First-principles data

With r2SCAN, we obtain for NaMgMnGe2 (sodium magnesium manganese germanide) [P4/nmm, no. 129] a conventional cell volume (Z = 2) of 207.1 Å³.

Calculations on HfTiSe4 (hafnium titanium selenide) [Imma, no. 74] with r2SCAN yield a volume of the conventional unit cell of 584.1 Å³, a number of formula units Z of 4 and a volume per atom of 24.34 Å³.

With PET-OMAD-S (machine-learned potential), we obtain for PtSeTe [P-3m1, no. 164] a unit cell volume (6 atoms) of 131.5 Å³ and a volume per atom of 21.92 Å³.

Calculations on the W-Mo compound WMo [Fd-3m, no. 227] with r2SCAN yield a unit cell volume of 252.5 Å³ and a number of formula units Z of 8.

With AM05, we obtain for TaGeSi [I4mm, no. 107] a cell volume V of 90.55 Å³ and a number of atoms in the cell of 6.

Calculations on the Ti-Pt-Cu compound Ti2PtCu [P4mm, no. 99] with MACE-MPA-0 (machine-learned potential) yield a unit cell volume (4 atoms) of 60.40 Å³.

With LDA, we obtain for the Cr-Ni compound CrNi4 [I4/m, no. 87] a cell volume V of 101.1 Å³ and a number of formula units Z of 2.

Calculations on CdMnS2 [Cm] with PET-OMat-S (machine-learned potential) yield a unit-cell volume (Z = 4) of 384.6 Å³.